Calculated properties

pyrite-type rhodium diselenide was studied in rVV10, where its unit cell volume equals 235.1 Å³ and its number of formula units Z equals 4.